PbSnI<sub>6</sub> (space group No. 146)
functional: MACE-MPA-0+D3(BJ) (machine-learned potential)
cell volume (hexagonal axes): 997.0 Å³
number of formula units Z: 3
volume per atom: 41.54 Å³